r2SCAN's bands fitted to HSE06's (with spin-orbit coupling) predicts that LiCaAs [Pnma] has an energy gap Eg of the band structure used, at the HSE06+SOC level of 1.75 eV. r2SCAN's bands fitted to HSE06's (with spin-orbit coupling) predicts that rhombohedral ZnIn2S4 [R3m] has an energy gap Eg of the band structure used, at the HSE06+SOC level of 1.08 eV. r2SCAN's bands fitted to HSE06's (with spin-orbit coupling) predicts that tetragonal BaO₆RbWY [P4/nmm, no. 129] has an energy gap Eg of the band structure used, at the HSE06+SOC level of 3.90 eV. r2SCAN's bands fitted to HSE06's (with spin-orbit coupling) gives orthorhombic K₂Se₃Zr [Cmc2₁, no. 36] an energy gap Eg of the band structure used, at the HSE06+SOC level of 2.25 eV. r2SCAN's bands fitted to HSE06's (with spin-orbit coupling) predicts that ZrI2 [P63/mmc] (temperature: 600, bands: hse06, carriers: electrons, doping: 19) has an energy gap Eg of the band structure used, at the HSE06+SOC level of 0.78 eV. r2SCAN's bands fitted to HSE06's (with spin-orbit coupling) predicts that monoclinic O₂SnZn [C2/m, no. 12] has an energy gap Eg of the band structure used, at the HSE06+SOC level of 2.39 eV. r2SCAN's bands fitted to HSE06's (with spin-orbit coupling) gives rhombohedral HgIn₄P₄S [R3m, no. 160] an energy gap Eg of the band structure used, at the HSE06+SOC level of 1.16 eV. r2SCAN's bands fitted to HSE06's (with spin-orbit coupling) predicts that Ba3ThTe7 [Imm2] has an energy gap Eg of the band structure used, at the HSE06+SOC level of 0.66 eV. r2SCAN's bands fitted to HSE06's (with spin-orbit coupling) gives InAlSb2 [I-42d] (temperature: 600, bands: hse06, carriers: holes, doping: 19) an energy gap Eg of the band structure used, at the HSE06+SOC level of 1.37 eV. r2SCAN's bands fitted to HSE06's (with spin-orbit coupling) gives Sr-åkermanite (Sr2MgSi2O7) [P-421m] an energy gap Eg of the band structure used, at the HSE06+SOC level of 6.38 eV.